## FeNi7N in Pmma
DFT (r2SCAN) results
remark: the magnetic order is undecided
net moment per formula unit: 0.00 μB

## Eu₃SnI₈ in P3̄m1
r²SCAN+rVV10 results
remark: the magnetic order is undecided
net magnetic moment: 21.0 μB/formula unit